TPSS run on ZrRhPdPt (Pmmm) finished: unit cell volume (4 atoms) = 63.12 Å³
r2SCAN+SOC run on TiLuGe₄ (Amm2) finished: unit cell volume = 215.3 Å³, number of formula units Z = 2
HSE06 run on Mg2ZnHgTe4 (Pm) finished: unit cell volume = 262.8 Å³, number of formula units Z = 1, volume per atom = 32.85 Å³
r2SCAN+SOC run on W finished: unit cell volume = 31.86 Å³, number of atoms in the cell = 2
r2SCAN run on La2Mg3Ge3 (R-3m) finished: unit cell volume (hexagonal axes, Z = 3) = 581.0 Å³
PET-OMAD-S+D3(BJ) (machine-learned potential) run on Al₃AsSb₂ (I-4m2) finished: unit cell volume (12 atoms) = 313.2 Å³
r2SCAN run on KH₂PO₄ (P2/c) finished: unit cell volume = 405.1 Å³, number of atoms in the cell = 32
r2SCAN run on YLaLi₂Se₄ (P2/m) finished: unit cell volume (Z = 1) = 197.4 Å³